First-principles data

HSE06 predicts that Ba2HfTiO6 in Fm-3m has a magnetic moment per formula unit of 0.00 μB.
r²SCAN gives C2Ca in Immm a magnetic moment of 0.00 μB per formula unit.
r2SCAN+U predicts that CoLi3MnO5 in C2/m has a total magnetic moment per formula unit of 0.00 μB.
r²SCAN predicts that HfNa2NpS4 in P2/m has a total magnetic moment of 0.00 μB per formula unit.